Calculated properties

When the point defect H_i in CuC2N3 [Cmcm] is calculated with r²SCAN+rVV10 with HSE06 band edges, the unpaired-spin count for q = +1 is 0.00, the unpaired-spin count for q = 0 is 1 and the unpaired-spin count for q = -1 is 0.00. We ran r²SCAN with HSE06 band edges on the point defect Na_i in Na2Te2O5 [C2/c] (remark: further charges may be stable) and found that its unpaired-spin count for q = +1 is 0.00 and its unpaired-spin count for q = 0 is 1. We ran r²SCAN with HSE06 band edges on the point defect Va_O in SrLu2O4 [Pnma] (Wyckoff site 4c, atomic coordinates 0.48, 0.25, 0.28) (remark: further charges may be stable) and found that its unpaired-spin count for q = +2 is 0.00, its unpaired-spin count for q = +1 is 1 and its unpaired-spin count for q = 0 is 0.00. We ran r²SCAN with HSE06 band edges on the point defect B_C in ScAl3C3 [P6_3/mmc] (4f site at (1/3, 2/3, 0.09)) and found that its unpaired-spin count for q = 0 is 1 and its unpaired-spin count for q = -1 is 0.00.